{"formula": "BaIn2O6Sr2", "sg": "I4mm, No. 107", "xc": "r2SCAN", "remark": "signs depend on the cell's orientation", "second-harmonic coefficient (d33) [pm/V]": 0.72, "second-harmonic coefficient (d31) [pm/V]": 0.65}